Computed values

r²SCAN+rVV10 run on Na₃La₃PaS₈ in R-3m, #166 finished: CBM effective mass = 1.20 m0